First-principles data

CoAs₂O₆ (P3̄1m, trigonal); DFT-HSE06; magnetization M: 0.00 μ_B/atom
YRh₂Ga₂ (I4/mmm, tetragonal); DFT-r2SCAN; reflectance at 450 nm: 48 %; reflectance at 550 nm: 56 %; reflectance at 633 nm: 55 %; reflectance at 650 nm: 55 %
Pd₃B(001) deposited on GaP(110); r²SCAN+rVV10 (remark: this method failed a lab check: work of separation); work of separation W_sep: 1.98 J/m2
AgNb2S4 (P3m1); r²SCAN+rVV10; ω_p: 2.38 eV; RMS Fermi velocity: 3.26 ×10⁵ m/s; product of resistivity and mean free path: 29.0 ×10⁻¹⁶ Ω m²; minimum unscreened plasma frequency: 0.43 eV; highest plasma frequency ω_p in any direction: 2.90 eV; resistivity × MFP along the best axis: 19.6 ×10⁻¹⁶ Ω m²
Sc₆In₂ON (Fm3̄m, cubic); DFT-r2SCAN; CIE L*: 75; CIE 1976 a* coordinate: -3; b*: -4; chroma (C*_ab): 5
Cu(001) on a Co2Si-type Ni₂Si(101) substrate; r²SCAN+rVV10; work of separation W_sep: 3.31 J/m2; W_ad (capped at 2γ_metal): 3.31 J/m2; contact angle: 50 °; separation between the metal and substrate slabs: 1.53 angstrom
MnSbSe₄ (P2/m, monoclinic); r²SCAN+rVV10; volume dependence of the magnetic moment, ∂ln m/∂ln V: 0.19; bulk modulus −V(∂P/∂V): 28.6 GPa
MgBeSe2 (I-42d), Al on Be's site, in the growth that favours it most; r²SCAN with HSE06 band edges (remark: further charges may be stable); formation energy with the Fermi level at midgap: -0.18 eV